First-principles data

At the optB86b-vdW level, tetragonal tantalum selenide (Ta5Se2) [I4/mmm] shows a conventional cell volume (14 atoms) of 262.8 Å³.
According to PET-MAD-S 1.6 (machine-learned potential), La5YAg4 [P4/mmm] has a volume of the conventional unit cell of 290.1 Å³ and a number of atoms in the cell of 10.